Cu2ZrO4 (I4_1/a)
functional: r2SCAN+U with the gap of HSE06, with independent particles
extinction coefficient κ of the film at a wavelength of 193 nm: 0.58
n_film(193 nm): 2.24

CaY2O2 (I4/mmm)
functional: RPA on RPBE's orbitals, for r2SCAN+rVV10's lowest face
γ_RPA: 0.74 J/m²

Pb5SnSe6 (P2/m)
functional: PET-OMat-S (machine-learned potential)
E_f: -0.54 eV atom⁻¹

Ca7LaCo8N8 (P-4m2)
functional: r2SCAN meta-GGA
maximum local moment m_max: 1.38 Bohr magnetons
saturation magnetisation μ_0M_s: 0.00 T
modulus of the electron spin polarization P(EF): 0.00 %
E(lowest non-FM order) − E(FM): -186 meV per magnetic atom